First-principles data

- Ag3VTe4 (P-43m): rev-vdW-DF2 mean atomic volume 33.0 A^3/atom